With r²SCAN, we obtain for BaZn2Si2 (I4/mmm) an energy above hull of 0.0 meV/atom, a cohesive energy of 3.22 eV/atom, a states at Fermi level of 0.16 per eV per atom, an unenhanced Sommerfeld coefficient of 1.95 mJ/(mol K²) and a density of 5.27 g/cm³.

With r²SCAN, we obtain for La5 Ni2 Si1 (I4/mcm) an energy above hull of 38 meV/atom, a cohesive energy of 4.56 eV/atom, a states at Fermi level of 0.73 per eV per atom, an unenhanced Sommerfeld coefficient of 13.68 mJ/(mol K²) and a density of 6.60 g/cm³.